DFT results

DFT-HSE06 run on Bi1 Ca1 I1 Sr1 in R-3m finished: calculated minimum direct energy gap = 2.54 eV, calculated electronic band gap E_g with SOC included = 1.95 eV, calculated minimum direct band gap with spin-orbit coupling = 2.06 eV